DFT results

Task: estimate the r2SCAN shifted to the HSE06 gap result for CsRbGeO2S (C2/m).
Answer: absorption threshold for vertical transitions at α = 1 μm⁻¹ 4.46 eV, calculated absorption onset relative to the band gap 0.36 eV, absorption threshold for vertical transitions at α = 10 μm⁻¹ 5.49 eV, direct-transition absorption coefficient α(589 nm) 0.00 per μm and ideal solar cell efficiency for a 0.5 μm thick absorber with direct absorption only 0.0 %

Task: estimate the r2SCAN+rVV10 shifted to the HSE06 gap result for C₈H₁₀BrNO (P1̄, No. 2).
Answer: absorption threshold for vertical transitions at α = 1 μm⁻¹ 3.71 eV, calculated absorption onset relative to the band gap 0.04 eV, absorption threshold for vertical transitions at α = 10 μm⁻¹ 4.09 eV, direct-transition absorption coefficient α(589 nm) 0.00 per μm and ideal solar cell efficiency for a 0.5 μm thick absorber with direct absorption only 0.5 %

Task: estimate the r2SCAN shifted to the HSE06 gap result for CaCuF4 (Cmc21).
Answer: absorption threshold for vertical transitions at α = 1 μm⁻¹ 4.81 eV, calculated absorption onset relative to the band gap 0.01 eV, absorption threshold for vertical transitions at α = 10 μm⁻¹ 4.84 eV, direct-transition absorption coefficient α(589 nm) 0.00 per μm and ideal solar cell efficiency for a 0.5 μm thick absorber with direct absorption only 0.0 %

Q: What does r2SCAN+rVV10 shifted to the HSE06 gap give for Al₂MgSe₂Te₂ (C2, No. 5)?
A: The absorption threshold for vertical transitions at α = 1 μm⁻¹ is 3.19 eV, the calculated absorption onset relative to the band gap is 0.40 eV, the absorption threshold for vertical transitions at α = 10 μm⁻¹ is 3.78 eV, the direct-transition absorption coefficient α(589 nm) is 0.00 per μm and the ideal solar cell efficiency for a 0.5 μm thick absorber with direct absorption only is 2.8 %.